## PtNi8 in I4/mmm
EAM (force field) results
volume of the conventional unit cell (Z = 2): 199.3 Å³

## ordered In0.5Al0.5S0.5Se0.5 in Pm
rVV10 results
unit-cell volume: 211.5 Å³
number of atoms in the cell: 8
volume per atom: 26.44 Å³

## KGeBi in P63mc
r²SCAN results
unit cell volume: 204.9 Å³
number of atoms in the cell: 6
volume per atom: 34.15 Å³

## AgTi in Fd-3m
EAM (force field) results
volume of the conventional unit cell: 565.4 Å³
number of formula units Z: 16